Simulation summary

BiPtBaO6 (P312, no. 149) by DFT-PBEsol -> unit cell volume 146.3 Å³, number of formula units Z 1, volume per atom 16.26 Å³
C40 chromium disilicide by optB86b-vdW -> conventional cell volume (Z = 3) 106.6 Å³
GaHgTiMg (Pmmm, no. 47) by DFT (LDA) -> unit cell volume (Z = 1) 67.29 Å³
gallium bromide (P21/c, no. 14) by rVV10 -> unit cell volume (16 atoms) 507.0 Å³
D03 Mg3Pr by r²SCAN+rVV10 -> volume of the unit cell (Z = 4) 406.1 Å³, volume per atom 25.38 Å³
Zn5Zr (P2/m, no. 10) by DFT-PBEsol -> unit cell volume 91.99 Å³, number of formula units Z 1
Ga5BP4Sb2 (P3m1, no. 156) by MS1 -> unit-cell volume 258.2 Å³, number of atoms in the cell 12
Bi5As11O23 (P1, no. 1) by r²SCAN+rVV10 -> unit cell volume 605.3 Å³, number of formula units Z 1
H3O5LiS (Pna21, no. 33) by DFT-r2SCAN -> cell volume V (40 atoms) 395.2 Å³
Ga3AlTe10 (P1, no. 1) by HSE06+D3 -> cell volume (14 atoms) 457.5 Å³
orthorhombic SnTi3 by MACE-MPA-0 (machine-learned potential) -> conventional cell volume 286.9 Å³, number of atoms in the cell 16
Rb2TlSbO4 (Imm2) by mBEEF -> volume of the conventional unit cell (Z = 2) 373.8 Å³
Mg5S3Se2 (R3m, no. 160) by PET-MAD-S 1.6+D3(BJ) (machine-learned potential) -> cell volume (hexagonal axes, 30 atoms) 711.6 Å³
AlIn3As4 (Pm, no. 6) by rMS-RPBEl -> conventional cell volume 220.7 Å³, number of atoms in the cell 8, volume per atom 27.58 Å³
CoZr2 (I4/mcm, no. 140) by DFT (LDA) -> cell volume V 205.3 Å³, number of atoms in the cell 12, volume per atom 17.11 Å³
alpha-WB (I41/amd) by r²SCAN+rVV10 -> conventional cell volume 165.3 Å³, number of formula units Z 8
Ge2HfSiN4O2 (P1) by MACE-MPA-0+D3(BJ) (machine-learned potential) -> unit cell volume 143.7 Å³, number of atoms in the cell 10, volume per atom 14.37 Å³
V2SiO4 (Fd-3m, no. 227) by r²SCAN+U -> unit cell volume 559.4 Å³, number of atoms in the cell 56
rhenium selenide sulfide (P2/m, no. 10) by rVV10 -> unit cell volume 240.8 Å³, number of formula units Z 4
Sn2Rh2U (I4/mmm, no. 139) by DFT-PBEsol (remark: not the ground state) -> volume of the conventional unit cell 202.9 Å³, number of atoms in the cell 10
HfZr5N6 (P-6m2) by optB86b-vdW -> unit-cell volume (Z = 1) 143.0 Å³
InScO3 (Cm, no. 8) by DFT-PBEsol -> cell volume (Z = 4) 249.9 Å³
NiCu3 (Pm-3m, no. 221) by MACE-MPA-0 (machine-learned potential) -> cell volume V 46.87 Å³, number of formula units Z 1
Ca2PdIn3 (Pmm2) by DFT-r2SCAN -> cell volume 151.1 Å³, number of formula units Z 1